Simulation summary

Crystal	Space group	Theory	Reflectance (450 nm) [%]	Reflectance (550 nm) [%]	Reflectance (633 nm) [%]	Reflectance (650 nm) [%]
ZrAg2	I4/mmm	r²SCAN	48	55	57	57
LaYGa2	Fm-3m	r²SCAN	62	62	64	64
ScNiPt2	P4/mmm	r²SCAN	62	59	58	58
Rh4GaAs	Pmc21	r²SCAN	55	59	60	60
V5Ge2As	I4/mcm	r²SCAN	51	53	54	54
Ag5Pb2O6	P-31m	r²SCAN	25	27	24	24
Y2Al	Pnma	r²SCAN	48	54	53	53
Y2PdPt	P4/mmm	r²SCAN	35	46	54	56
Sc2Sb	I4/mmm	r²SCAN	41	34	33	33
MgIr2Al2	P4/mbm	r²SCAN	52	57	58	58
CeSb	Fm-3m	r2SCAN+rVV10	37	40	38	39
MnAlO4	I41md	r2SCAN+U	24	22	19	19